DFT results

intermetallic Ir2Pt (space group No. 164) by r2SCAN → CIELAB lightness 89, redness (a*) 1, CIELAB b* 2, C*_ab 2
calcium nickel tin germanide Ca2Ni3SnGe (space group No. 51) by r2SCAN → CIELAB lightness 79, redness (a*) -2, CIELAB b* 5, C*_ab 5
Ti2Pd5Cu (space group I4/mmm) by r2SCAN → CIELAB lightness 84, redness (a*) 0.00, CIELAB b* 3, C*_ab 3
lanthanum palladium silicide La3Pd4Si2 (space group No. 12) by r2SCAN → CIELAB lightness 73, redness (a*) 4, CIELAB b* 4, C*_ab 6
intermetallic Pd9CuGa2 (space group No. 123) by r2SCAN → CIELAB lightness 84, redness (a*) -2, CIELAB b* 6, C*_ab 6
Hf3Ir2In3 (space group P-62m) by r2SCAN → CIELAB lightness 80, redness (a*) -3, CIELAB b* 4, C*_ab 5
Co3Pt (space group Cmmm) by r2SCAN → CIELAB lightness 83, redness (a*) 1, CIELAB b* -1, C*_ab 1
Sb(SO4)2 (space group No. 164) by r2SCAN+rVV10 → CIELAB lightness 49, redness (a*) -22, CIELAB b* 31, C*_ab 38